Computed values

With r²SCAN, we obtain for monoclinic ZrNi3Si2 (C2/m, no. 12) a convex hull distance ΔE_hull of 0.0 meV atom⁻¹, a cohesive energy per atom of 5.60 eV/atom, a N(E_F) of 0.51 per eV per atom, a band value of the electronic specific heat coefficient of 7.26 mJ/(mol K²) and a density ρ of 6.89 g/cm3. With r²SCAN, we obtain for orthorhombic LaAg2Zn (Cmcm, no. 63) a convex hull distance ΔE_hull of 40 meV atom⁻¹, a cohesive energy per atom of 3.05 eV/atom, a N(E_F) of 0.68 per eV per atom, a band value of the electronic specific heat coefficient of 6.36 mJ/(mol K²) and a density ρ of 7.77 g/cm3.